Simulation summary

According to r2SCAN, Nb2O2(SO4)3 (space group Pna2_1, no. 33) has a shear modulus of 23.8 GPa, a Young's modulus of 59.8 GPa, a Poisson ratio of 0.26, a density of 3.27 g/cm³, a hydrostatic bulk modulus of 36.0 GPa and a universal anisotropy index of 1.1.

According to r2SCAN, Nb2NiGa3 (space group P63/mmc) has a shear modulus of 109 GPa, a Young's modulus of 271 GPa, a Poisson ratio of 0.25, a density of 8.64 g/cm³, a hydrostatic bulk modulus of 178 GPa and a universal anisotropy index of 0.02.

According to r2SCAN, Pd5B2 (space group C2/c, no. 15) has a shear modulus of 54.9 GPa, a Young's modulus of 151 GPa, a Poisson ratio of 0.37, a density of 10.6 g/cm³, a hydrostatic bulk modulus of 197 GPa and a universal anisotropy index of 0.73. Measurements on it find a density of 10.684 g/cm³ (X-ray).

According to r2SCAN, Ca3Cu2Zn7 (space group R-3m, no. 166) has a shear modulus of 32.0 GPa, a Young's modulus of 82.7 GPa, a Poisson ratio of 0.29, a density of 5.49 g/cm³, a hydrostatic bulk modulus of 65.8 GPa and a universal anisotropy index of 0.10.